Computed values

## Ba3Ga2O6 (space group I4/mmm)
MS1 results
conventional cell volume (22 atoms): 344.2 Å³

## orthorhombic Ta2VO7 (space group Pnna, #52)
r2SCAN+U+rVV10 results
conventional cell volume: 449.6 Å³
number of atoms in the cell: 40
volume per atom: 11.24 Å³

## tetragonal ZnGaAlS4 (space group I-4, #82)
r²SCAN results
conventional cell volume (14 atoms): 292.9 Å³

## monoclinic Mn2GeO6 (space group P21/c, #14)
r²SCAN results
conventional cell volume (18 atoms): 166.1 Å³
volume per atom: 9.230 Å³

## rhombohedral GaIn4AsSb4 (space group R3m, #160)
PET-OMat-S (machine-learned potential) results
conventional cell volume (hexagonal axes): 1021 Å³
number of formula units Z: 3

## monoclinic Mo2Pd (space group C2/m, #12)
r²SCAN results
conventional cell volume: 184.8 Å³
number of atoms in the cell: 12

## tetragonal Pb7SnTe8 (space group P4/mmm, #123)
PBEsol results
conventional cell volume (Z = 1): 530.1 Å³

## trigonal Y3PdIn2 (space group P-3m1, #164)
OFR2 results
conventional cell volume (Z = 1): 145.7 Å³